intermetallic La2Pd3Sn5 (101) surface in No. 72 by DFT-r2SCAN (remark: on (101), S next to La, H to La and Pd) → r²SCAN barrier height ΔE‡ for dissociating adsorbed H2S 0.18 eV, r²SCAN transition state energy for dissociative chemisorption of H2S -0.418 eV